Calculations on NaO in P63/mmc with MACE-MPA-0 (machine-learned potential) yield a conventional cell volume (8 atoms) of 106.5 Å³.